DFT-r2SCAN run on Cu2HgSnTe4 (I-42m), +1.5% biaxial strain in the (001) plane finished: energy relative to the unstrained structure = 2.264 meV/atom, average of the two in-plane principal stresses (tension taken as positive) = 0.789 GPa
MS0 run on tetragonal AgGaS2, (001) in-plane biaxial strain of -4.5% finished: energy relative to the unstrained structure = 19.33 meV/atom, average of the two in-plane principal stresses (tension taken as positive) = -3.566 GPa
DFT-r2SCAN run on ordered Zn0.5Hg0.5Te (P3m1), (11-20) in-plane biaxial strain of -3% finished: energy relative to the unstrained structure = 13.03 meV/atom, average of the two in-plane principal stresses (tension taken as positive) = -2.058 GPa
rigid-ion Morse (force field) run on argutite (GeO2), strained +6.75% in shear between [001] and [110] finished: energy relative to the unstrained structure = 22.80 meV/atom, shear stress τ = 11.56 GPa
DFT-PBEsol run on ordered Ga0.25Al0.75N (R-3m), (0001) in-plane biaxial strain of -1% finished: energy relative to the unstrained structure = 3.824 meV/atom, average of the two in-plane principal stresses (tension taken as positive) = -7.170 GPa
DFT (LDA) run on TeO3 (R-3c), (10-10) in-plane biaxial strain of +1.6% finished: energy relative to the unstrained structure = 4.571 meV/atom, average of the two in-plane principal stresses (tension taken as positive) = 4.372 GPa
DFT-PBEsol run on Cu2ZnSnS4 (copper zinc tin sulfide) (I-4), [110] axis strained uniaxially by -2.4% finished: energy relative to the unstrained structure = 3.168 meV/atom, tension-positive uniaxial stress = -2.085 GPa
MACE-MPA-0 (machine-learned potential) run on ordered TiIn0.5Al0.5 (P4/mmm), (100) in-plane biaxial strain of -1.6% finished: energy relative to the unstrained structure = 6.382 meV/atom, average of the two in-plane principal stresses (tension taken as positive) = -3.709 GPa
MACE-MPA-0+D3(BJ) (machine-learned potential) run on Mg3Nb2O8 (magnesium niobium oxide) (C2/m), uniaxially strained by -3% along [100], zero transverse strain finished: energy relative to the unstrained structure = 7.198 meV/atom, tension-positive uniaxial stress = -6.410 GPa
r2SCAN+D3(BJ) run on HgPtCl6 (mercury platinum chloride) (C2/m), [001] axis strained uniaxially by -3% finished: energy relative to the unstrained structure = 2.146 meV/atom, tension-positive uniaxial stress = -0.950 GPa
MS-PBEl run on Ag (Fm-3m), -1.5% biaxial strain in the (111) plane (remark: doubtful: the k-mesh, or the interpolation on it, may be too coarse) finished: energy relative to the unstrained structure = 4.506 meV/atom, average of the two in-plane principal stresses (tension taken as positive) = -3.175 GPa
PET-OMat-S (machine-learned potential) run on Mg2RuCu (P4/mmm), +3% biaxial strain in the (110) plane, other dimensions held finished: energy relative to the unstrained structure = 18.02 meV/atom, average of the two in-plane principal stresses (tension taken as positive) = 5.929 GPa
PET-OMat-S (machine-learned potential) run on La3Ni2S6 (lanthanum nickel sulfide) (I4/mmm), (001) in-plane biaxial strain of -2.4% finished: energy relative to the unstrained structure = 12.90 meV/atom, average of the two in-plane principal stresses (tension taken as positive) = -4.098 GPa
rigid-ion Morse (force field) run on NiSiO3 (R-3), -1.5% uniaxial strain along [0001] finished: energy relative to the unstrained structure = 2.278 meV/atom, tension-positive uniaxial stress = -5.343 GPa
DFT-r2SCAN run on Mo3S4 (R-3), -1.5% uniaxial strain along [1-100] finished: energy relative to the unstrained structure = 1.116 meV/atom, tension-positive uniaxial stress = -1.162 GPa
Stillinger-Weber (force field) run on ordered Cd0.75Zn0.25S0.125Se0.875 (P3m1), (0001) in-plane biaxial strain of +3% finished: energy relative to the unstrained structure = 17.39 meV/atom, average of the two in-plane principal stresses (tension taken as positive) = 3.458 GPa